- AgY₅ (#123): LDA unit cell volume (Z = 1) 163.1 Å³
- RuHfN (#156): MACE-MPA-0 (machine-learned potential) unit cell volume (3 atoms) 39.82 Å³, volume per atom 13.27 Å³
- Zr₂S₃Te (#6): HSE06+D3(BJ) unit cell volume 141.1 Å³, number of formula units Z 1, volume per atom 23.51 Å³
- cristobalite-like germanium diselenide (#122): PET-OMat-S (machine-learned potential) unit cell volume (Z = 4) 359.4 Å³
- AuSc (#51): GGA-PBEsol unit cell volume (Z = 2) 75.56 Å³, volume per atom 18.89 Å³
- Al₂Pt₂LaIn (#164): rev-vdW-DF2 unit cell volume (Z = 1) 122.0 Å³
- Ti₂SiO₅ (#141): r²SCAN unit cell volume 372.2 Å³, number of atoms in the cell 32
- AuTeI (#14): HSE06+D3 unit cell volume (Z = 4) 363.5 Å³
- Ti₂GeO (#160): HSE unit cell volume (hexagonal axes) 150.9 Å³, number of atoms in the cell 12
- MoTiPb₂O₆ (#225): optB88-vdW unit cell volume 509.8 Å³, number of atoms in the cell 40, volume per atom 12.74 Å³
- Ti2MoC2Si (P63mc): r²SCAN unit cell volume (Z = 2) 142.1 Å³
- AuPt₄Ru (#38): GGA-PBEsol unit cell volume (Z = 2) 181.5 Å³, volume per atom 15.13 Å³
- Ca₃SeSiC₂ (#65): HSE unit cell volume (Z = 2) 354.0 Å³
- BeLi₂O₂ (#122): r²SCAN unit cell volume (20 atoms) 146.0 Å³
- Au₂VNb₃ (#1): GGA-PBEsol unit cell volume (Z = 1) 99.98 Å³
- HfPtTl₂S₄ (#140): GGA-PBE unit cell volume 822.1 Å³, number of formula units Z 4
- Al₂Au₂MgBa (#164): GGA-PBEsol unit cell volume (6 atoms) 135.8 Å³, volume per atom 22.64 Å³
- rock-salt tin telluride (#225): LDA unit cell volume (8 atoms) 244.2 Å³, volume per atom 30.53 Å³
- Mo₄As₅P (#8): GGA-PBEsol unit cell volume 329.7 Å³, number of formula units Z 2, volume per atom 16.48 Å³
- Al₈Mn₄La (#139): PET-OMat-S (machine-learned potential) unit cell volume (Z = 2) 401.7 Å³, volume per atom 15.45 Å³
- Fe₄YGe₂ (#58): GGA-PBE unit cell volume (Z = 2) 203.8 Å³, volume per atom 14.56 Å³
- MoWO₅ (#51): PET-MAD-S 1.6 (machine-learned potential) unit cell volume (Z = 2) 167.8 Å³
- CdKSb (#129): r²SCAN unit cell volume (6 atoms) 193.3 Å³
- Li₂B₃O₄N (#6): r²SCAN unit cell volume 136.0 Å³, number of atoms in the cell 20
- MgHg4Se5 (R3m): PET-MAD-S 1.6 (machine-learned potential) unit cell volume (hexagonal axes, 30 atoms) 872.9 Å³
- TiO₂ (titanium dioxide) (#141): SevenNet-0+D3(BJ) (machine-learned potential) unit cell volume (Z = 4) 294.9 Å³, volume per atom 24.58 Å³
- Nb₂SrLi₂O₇ (#139): SevenNet-l3i5 (machine-learned potential) unit cell volume (Z = 2) 297.2 Å³
- naquite (iron monosilicide): GGA-PBEsol unit cell volume (Z = 4) 85.36 Å³
- Ga₃P₂As (#21): GFN1-xTB (tight binding) unit cell volume 550.4 Å³, number of formula units Z 4, volume per atom 22.93 Å³
- AgCoTi₂ (#139): PET-OMat-S (machine-learned potential) unit cell volume (Z = 4) 247.0 Å³
- AlLaN₂ (#19): r²SCAN unit cell volume 223.0 Å³, number of atoms in the cell 16, volume per atom 13.94 Å³
- VTiCN (#160): GGA-PBEsol unit cell volume (hexagonal axes, Z = 3) 109.6 Å³, volume per atom 9.129 Å³